We ran r2SCAN meta-GGA on URu4B4 (space group I41/acd) and found that its bulk resistivity times mean free path along the axis where the product is largest is 695 ×10⁻¹⁶ Ω m².

When TaVPd (space group P4/nmm) is calculated with r2SCAN meta-GGA, the bulk resistivity times mean free path along the axis where the product is largest is 15.2 ×10⁻¹⁶ Ω m².

We ran r2SCAN meta-GGA on GaMo<sub>2</sub>C MAX phase and found that its bulk resistivity times mean free path along the axis where the product is largest is 16.2 ×10⁻¹⁶ Ω m².

We ran r²SCAN+rVV10 on orthorhombic barium bismuth arsenide Ba<sub>2</sub>BiAs<sub>2</sub> (space group Cmmm, no. 65) and found that its bulk resistivity times mean free path along the axis where the product is largest is 37.3 ×10⁻¹⁶ Ω m².